First-principles data

According to r2SCAN+rVV10, ZnAt2 (space group P-3m1, trigonal) has a computed direct band gap of 1.987 eV.
According to r2SCAN+rVV10 with HSE06 band edges, substitutional antimony on the tellurium site (Sb(Te)) in B1 lead(II) telluride (in the growth limit that most favours this defect) has a formation energy with the Fermi level at midgap of 0.12 eV.
At the r²SCAN level, Hf2ZrB6 (space group P6/mmm, hexagonal) shows a plasma energy of 4.65 eV, an rms band velocity at the Fermi level of 9.80 ×10⁵ m/s, a figure of merit ρ0λ of 22.7 ×10⁻¹⁶ Ω m², a minimum plasma frequency of 4.43 eV, a highest plasma frequency ωp in any direction of 4.75 eV and a best-axis ρλ of 21.7 ×10⁻¹⁶ Ω m².
At the r²SCAN level, AgIn(HPO4)2 (space group P2_1/c, monoclinic) shows a B/G ratio of 2.52, a longitudinal sound velocity vL of 5.08 km/s, a transverse wave speed cT of 2.59 km/s, an average elastic wave velocity vm of 2.90 km/s, a Debye temperature TD of 383 K and a minimum lattice thermal conductivity κ_min of 1.1 W m⁻¹ K⁻¹.